## SmAgS2 (space group P43212, #96)
r2SCAN meta-GGA results
density-of-states mass of conduction electrons: 1.1 m0
CB effective density of states at 300 K: 2.7e+19 cm⁻³
energy of the next conduction band above the lowest one: 0.00 eV
mh*: 1.5 m0
density of states effective mass of holes: 2.8 m0
effective valence band density of states (300 K): 1.2e+20 cm⁻³

## Na6SnI8 (space group Fm-3m)
r²SCAN+rVV10 results
density-of-states mass of conduction electrons: 1.4 m0
CB effective density of states at 300 K: 4e+19 cm⁻³
energy of the next conduction band above the lowest one: 0.60 eV
mh*: 1.7 m0
density of states effective mass of holes: 6.5 m0
effective valence band density of states (300 K): 4.1e+20 cm⁻³